formula  symmetry  case  theory  heat of formation [eV per atom]  expt.
Rb2Zn3Te2Se2  C2, No. 5  -  HSE06  -0.9  -
Y2MgGa2  P4/mbm, No. 127  -  rev-vdW-DF2  -0.6  -
Hf3Fe4Ge4  Immm, No. 71  -  r2SCAN  -0.4  -
Zr5Pb3Po  P63/mcm, No. 193  -  PBEsol  -0.3  -
RbCa2InI6  P21/m  -  r²SCAN+rVV10  -1.6  -
Np2C  R-3m, No. 166  non-spin-polarized  r²SCAN+rVV10  0.1  -
Cu(NO3)2  C2/c  -  r2SCAN  -0.3  Cu(NO3)2 (orthorhombic): formation enthalpy -302.9 kJ/mol
Cs3SbO4  I-43m  -  r2SCAN  -1.6  -
K4ZnP2  R-3m  -  PBEsol  -0.4  -
CrNbO4  Cmmm  -  r2SCAN  -2.7  -
SrMgF4  Cmc21, No. 36  -  r2SCAN  -4.0  -
KSbS2  R-3m  -  r²SCAN+rVV10  -0.8  -
TaWC2  P63mc, No. 186  -  r2SCAN  -0.4  -
KEuAu2Al2  Cm  -  PBE  -0.4  -
BNI  P21/c  -  rev-vdW-DF2  -0.9  -
HfNbCSi  P4/mmm, No. 123  -  PBE  -0.1  -
InSn5Ta2S4  P-6m2  -  r²SCAN+rVV10  -0.6  -
Tl2TiS3  P21/m, No. 11  -  r²SCAN+rVV10  -1.0  -
NiCuAl  P3m1  -  PET-OMat-S (machine-learned potential)  -0.2  -
WSi3C4  P3m1, No. 156  -  LDA  0.0  -
CsPd5SbS2  P4/mmm, No. 123  -  PBEsol  -0.6  -
TlAgHfTe3  Cmcm  -  r2SCAN  -0.6  -
Sc4NiPt3  Im-3m  -  r2SCAN  -1.1  -
Cu2MnGeTe4  I-42m, No. 121  -  r2SCAN  -0.2  -